Calculations on SrCa2LaNi (space group P4/mmm) with vdW-DF-cx yield a wavenumber of the lowest-lying optical phonon at the Brillouin zone centre (negative if imaginary) of 56.81 cm⁻¹. With AM05, we obtain for Sc4Sb3Se (space group Cmmm) (remark: doubtful: it includes the strain energy of another functional's geometry) a ΔEf of -1.14 eV atom⁻¹. With SevenNet-l3i5 (machine-learned potential), we obtain for ordered In0.5Ga0.5P0.5Sb0.5 (space group P3m1) a wavenumber of the lowest-lying optical phonon at the Brillouin zone centre (negative if imaginary) of 58.84 cm⁻¹. Calculations on CaMg2In2 (space group I4/mmm) with r2SCAN yield a mean Bader basin volume V_Bader of Ca of 17.0 Å³, a mean Bader basin volume V_Bader of Mg of 9.3 Å³ and a mean Bader basin volume V_Bader of In of 48.6 Å³. Calculations on a-ZTO (Sn:Zn = 57:43) with r2SCAN (remark: a learned potential made the glass) yield a low-frequency dielectric constant of 14.956. Calculations on Ba2Rh4Sn3Bi (space group P-4m2) with r2SCAN yield a plasma frequency ωp of 3.37 eV, a square root of the mean-square Fermi velocity of 4.26 ×10⁵ m/s, a bulk resistivity × electron mean free path of 20.0 ×10⁻¹⁶ Ω m², a plasma frequency along the direction where it is lowest of 1.50 eV, an ωp,max of 3.98 eV and a resistivity × MFP along the best axis of 14.4 ×10⁻¹⁶ Ω m². With r2SCAN, we obtain for Sr6Ir2In (space group Immm) an absolute value of the spin moment μS at the Ir site (SOC included) of 0.20 μ_B and a total spin moment (SOC included) of 2.04 μB per formula unit. With r2SCAN, we obtain for Dy3NS3 (space group Pnma) a static dielectric constant ε0 of 18.3. Calculations on SrSnO3 (space group Cmcm) with r2SCAN yield a mean Bader basin volume V_Bader of Sr of 15.2 Å³, a mean Bader basin volume V_Bader of Sn of 10.2 Å³ and a mean Bader basin volume V_Bader of O of 13.6 Å³. With r2SCAN+rVV10 and r2SCAN, we obtain for BaAg2GeSe2S2 (space group C2) a vibrational frequency with the highest IR intensity of 381 cm⁻¹, an integrated molar absorption coefficient of the strongest IR band of 303 km/mol, a ΣI_IR of 1599 km/mol and a maximum polar-mode LO frequency ωLO of 399 cm⁻¹. With r2SCAN with HSE06 band edges, we obtain for Ga vacancy in GaAlP2 (space group R3m) (in the growth that favours it most) (remark: further charges may be stable) a defect formation energy at mid-gap of 3.43 eV. Calculations on Cs2KMnCl6 (space group I4/mmm) with r2SCAN+U+rVV10 yield an energy above the convex hull of 13 meV atom⁻¹ and a ρ of 3.16 g/cm3.